Al4 Co1 Pd1 Y2 (#38) by DFT (r2SCAN) → shear modulus 50.9 GPa, Young's modulus 130 GPa, Poisson's ratio (μ) 0.27, density ρ 5.07 g cm⁻³, bulk modulus (K) 92.4 GPa, universal anisotropy index A^U 0.72
Ga4 O8 Ti1 (#12), at 600 K by DFT (r2SCAN) → median mean free path (MFP) of heat-conducting phonons 11 nm, median heat-carrier speed 3.6 km s⁻¹, median lifetime of heat-carrying phonons 2.8 ps
amorphous Si75Al25 oxynitride with 49% N by r2SCAN+rVV10 (remark: a learned potential made the glass; this method failed its lab check; its conductivities tend to be low) → κ_AF at 100 K 0.467 W/(m K), κ_AF at 150 K 0.730 W/(m K), κ_AF at 200 K 0.930 W/(m K), κ_AF at 250 K 1.08 W/(m K), κ_AF at 400 K 1.35 W/(m K), κ_AF at 500 K 1.44 W/(m K)
Gd2 O15 W4 (#14), at 300 K by DFT (r2SCAN) → 100 × F_cubic/F_harmonic at classical thermal displacements 14
B21 Cs1 Na8 O36 (#82), H in an interstitial position, in the growth that favours it most by r2SCAN with HSE06 band edges → formation energy (E_F = E_g/2) 1.22 eV
film of P42/mcm AgTaF6 (110) on Fd-3m Si (110) by r2SCAN+rVV10 → separation work 1.23 J/m2, minimum atom–atom distance between film and substrate 1.73 Å, interface dipole Δ 0.303 eV
rock-salt VC (Fm-3m) by DFT (r2SCAN) → minimum over directions of the phonon-limited resistivity ρ at 300 K (r2SCAN, with SOC correction if any) 34.71 μΩ-cm
Ag2 Ba1 S1 Se3 Si1 (#1) by r2SCAN and r2SCAN+rVV10 (remark: signs depend on the cell's orientation) → r43 (ionic) 2.49 pm/V, r11 (ionic) -1.39 pm/V, r22 (ionic) -1.16 pm/V, r32 (ionic) 1.23 pm/V, r53 (ionic) 1.47 pm/V, r21 (ionic) 1.24 pm/V